CdBeTe₂ (No. 115) was studied in r²SCAN+rVV10, where its conduction-band effective mass equals 0.33 m₀.
Within r²SCAN+U, Rb₂NaMn₃F₁₂ (No. 2) is found to have a number of 4p electrons per rubidium atom in filled states of 6.0, a rubidium 4p band centre (filled states only, valence band top at zero) of -8.77 eV, a number of 3d electrons per manganese atom in filled states of 4.8, a manganese 3d band centre (filled states only, valence band top at zero) of -3.69 eV, a number of 2p electrons per fluorine atom in filled states of 5.7 and a fluorine 2p band centre (filled states only, valence band top at zero) of -3.76 eV.
ScCu/InGaAs₂(001) was studied in r²SCAN with HSE06 band edges (remark: this method failed its lab check), where its n-type Schottky barrier height equals -0.48 eV and its p-type Schottky barrier height equals 1.00 eV.
FrRb₂Br₃ (No. 164) was studied in DD-RSH-CAM, where its calculated largest energy gap near the Fermi level equals 7.346 eV and its calculated ε(lowest unoccupied) − ε(highest occupied) equals 7.346 eV.